crystal & symmetry & case & method & remark & formation enthalpy [eV] \\
\hline
AuCu3 & Pmmm & neutral Au-on-Cu antisite (next to 4 Au and 8 Cu), 32-atom cell, Au-rich & HSE & doubtful: it includes the strain energy of another functional's geometry & 0.23 \\